First-principles data

At the r2SCAN+U level, Co3Na2O6 in C2/m, no. 12 shows a magnetic moment per atom of 0.00 μB per atom. At the r2SCAN+SOC level, PdRuZr2Sb2 in I-42d, no. 122 (remark: The undoped crystal's own electrons and holes change the coefficient by 10 μV/K or more up to 10¹⁹ per cm³ at 900 K, and the second set's often at heavier doping and lower temperature too. Those values hang on the gap, and on giving electrons and holes the same relaxation time. HSE06 gives these bands a gap of 1.14 eV) shows a relaxation-time-normalized electrical conductivity of the undoped crystal at 600 K of 0.0011 ×10¹⁸ per Ω m s and a relaxation-time-normalized electrical conductivity of the undoped crystal at 900 K of 0.043 ×10¹⁸ per Ω m s. According to r²SCAN, amorphous 32.8Y2O3-50.7SiO2-16.4Al2O3 (mol%) (remark: a learned potential made the glass) has a formation energy per atom of -3.365 eV per atom. According to r²SCAN, InNa3K2O4 in Pnnm, no. 58 has an electric field gradient Vzz at In of 4.62 ×10²¹ V/m², an electric field gradient asymmetry η at the indium nucleus of 0.79, a size of the In NMR quadrupolar coupling CQ of 86.2 MHz and a highest pure quadrupole resonance frequency of indium of 13.6 MHz. According to PBEsol, Al2PdFe in P4/mmm, no. 123 has an enthalpy of formation of -0.67 eV per atom. According to r²SCAN, Ga2IrRh in P4/mmm, no. 123 has a volume-normalized absorption cross section of a small nanosphere in water (400–700 nm) of 15 μm²/μm³ and a volume-normalized absorption cross section of a small nanosphere in water (700–1350 nm) of 6.8 μm²/μm³. According to r2SCAN+rVV10, MgO(100) (Fm-3m)/Ni(111) (Fm-3m) (remark: this method missed its lab check) has an out-of-plane optical permittivity ε∞,⊥ of the film of 3.02. At the r2SCAN+rVV10 level, BiPt2BaSb in P21/m, no. 11 shows a volume-normalized absorption cross section of a small nanosphere in water (400–700 nm) of 21 μm²/μm³ and a volume-normalized absorption cross section of a small nanosphere in water (700–1350 nm) of 7.3 μm²/μm³. According to r2SCAN+SOC, CrFeRh in I4mm has a MAE density of -1.90 MJ/m³ and an E_MCA of -0.24 meV per magnetic atom. At the r²SCAN level, Y5Ru3Ga2 in I213 shows a mean atoms-in-molecules (AIM) basin volume for Y of 17.2 Å³, a mean atoms-in-molecules (AIM) basin volume for Ru of 30.3 Å³ and a mean atoms-in-molecules (AIM) basin volume for Ga of 21.6 Å³. According to r2SCAN+D3(BJ)-ATM, SnAl2Ag3Sr6 in C2, no. 5 has an enthalpy of formation of -0.30 eV per atom. At the r2SCAN+rVV10 level, In2Hg3Se6 in R3, no. 146 shows a nearest-neighbour Hg–Se distance of 2.57 Å and a nearest-neighbour In–Se distance of 2.59 Å.